{"formula": "monoclinic KLiZrS3 (potassium lithium zirconium sulfide)", "sg": "P2_1/m, #11", "xc": "r2SCAN meta-GGA", "hole effective mass along [101] [m0]": 0.52, "hole mass along the b-axis [m0]": 1.5}
{"formula": "monoclinic Na2AcNpCl8 (sodium actinium neptunium chloride)", "sg": "P2/m, #10", "xc": "r2SCAN+rVV10", "hole mass parallel to the c-axis [m0]": 3.4}
{"formula": "rhombohedral CeUO4 (cerium uranium oxide)", "sg": "R-3m, #166", "xc": "r2SCAN+U", "ab-plane hole mass [m0]": 18, "hole mass parallel to the c-axis [m0]": 2.5}
{"formula": "Ca7MnN6", "sg": "Pbcn", "xc": "r2SCAN meta-GGA", "effective hole mass parallel to a [m0]": 4.5, "hole mass along the b-axis [m0]": 11, "hole mass parallel to the c-axis [m0]": 12}